Simulation summary

MACE-MPA-0 (machine-learned potential) run on Sc₂PbTiO₆ [R3, no. 146], +3.6% (0001) biaxial strain finished: volume = 13.4 Å^3/atom